Crystal & Symmetry & Theory & Remark & Energy given off on taking up N2 by the RPA [eV per molecule] \\
\hline
Pd$_7$Sc$_4$Ge$_6$ & Im-3m, #229 & the RPA on a reaction (on r2SCAN's orbitals, with some energies from r2SCAN) & from its rivals & 4.47 \\